Computed values

Q: What does r2SCAN+rVV10 give for Al4CaTe7 (space group Pmn21, orthorhombic)?
A: The volume of the conventional unit cell is 825.6 Å³ and the number of atoms in the cell is 24.

Q: What does r2SCAN0 give for Li2SiO3 (dilithium metasilicate) (space group C2/m, monoclinic)?
A: The volume of the conventional unit cell is 175.7 Å³, the number of atoms in the cell is 24 and the volume per atom is 7.320 Å³.

Q: What does DFT-PBE give for ordered Sc0.75In0.25N (space group I4/mmm, tetragonal)?
A: The volume of the conventional unit cell is 190.2 Å³ and the number of atoms in the cell is 16.

Q: What does DFT-PBEsol give for Ti3N (space group P6322, hexagonal)?
A: The volume of the conventional unit cell is 107.7 Å³, the number of formula units Z is 2 and the volume per atom is 13.46 Å³.